First-principles data

[r²SCAN+rVV10] monoclinic FeNbSe2 in P2_1/c: bulk modulus B0 = 42 GPa
[DFT-r2SCAN] monoclinic CaAu11Si in C2/m: interband contribution to ε2 at 0.5 eV = 105, interband contribution to ε2 at 0.75 eV = 63, interband contribution to ε2 at 1 eV = 41, interband contribution to ε2 at 1.25 eV = 31, interband contribution to ε2 at 1.5 eV = 22, interband contribution to ε2 at 2 eV = 12
[r²SCAN+U] monoclinic Co2P5O16 in P2/c: electron effective mass = 20.00 mₑ
[DFT-r2SCAN] monoclinic CaMgGe2O6 in C2/c, 600 K: frequency ω at which the normalized cumulative κL of 100 nm grains reaches 50% = 96 cm-1, frequency ω at which the normalized cumulative κL of 100 nm grains reaches 90% = 372 cm-1
[DFT-r2SCAN] TiWAs4 in Cm: elastic stiffness constant C11 = 326 GPa, elastic stiffness constant C12 = 55.5 GPa, elastic stiffness constant C13 = 59.1 GPa, elastic stiffness constant C22 = 233 GPa, elastic stiffness constant C23 = 77.1 GPa, elastic stiffness constant C33 = 257 GPa
[DFT-r2SCAN] rhombohedral Zn3Al2S6 in R3: effective mass of conduction electrons within the a–b plane = 0.25 mₑ, me* along c = 0.26 mₑ
[DFT-r2SCAN] orthorhombic PrRhC2 in Amm2: CIELAB lightness L* = 70, a* = 3, CIELAB b* = 7, C* = 7
[r²SCAN+rVV10] monoclinic La6AsTe5 in C2/m: elastic stiffness constant C11 = 99.4 GPa, elastic stiffness constant C12 = 33.4 GPa, elastic stiffness constant C13 = 50.3 GPa, elastic stiffness constant C22 = 98.9 GPa, elastic stiffness constant C23 = 50.0 GPa, elastic stiffness constant C33 = 81.3 GPa